r²SCAN+rVV10 predicts that C32H36FeN4 [P-1] has an average volume per atom of 8.3 Å³ per atom.